Calculations on orthorhombic Pt3Cu in Pmmm with GGA-PBEsol yield a cell volume V of 56.97 Å³, a number of formula units Z of 1 and a volume per atom of 14.24 Å³. With r²SCAN, we obtain for La4PtAg2In in R-3m a cell volume V (hexagonal axes, Z = 3) of 660.0 Å³. With GGA-PBEsol, we obtain for rhombohedral ZnCaSbH in R3m a cell volume V (hexagonal axes) of 247.6 Å³ and a number of atoms in the cell of 12. Calculations on monoclinic YLaS3 in P21/m with GGA-PBEsol yield a cell volume V of 242.2 Å³ and a number of atoms in the cell of 10. Calculations on tetragonal V2Mg2BaO8 in I41/acd with r²SCAN yield a cell volume V (104 atoms) of 1303 Å³ and a volume per atom of 12.53 Å³. With GGA-PBEsol, we obtain for orthorhombic TiSrO3 in Imma a cell volume V (Z = 4) of 236.1 Å³. With r²SCAN, we obtain for tetragonal Rh5NiSc2B2 in P4/mbm a cell volume V (20 atoms) of 258.2 Å³. Calculations on In in I4/mmm with MACE-MPA-0 (machine-learned potential) (remark: doubtful) yield a cell volume V (2 atoms) of 54.42 Å³.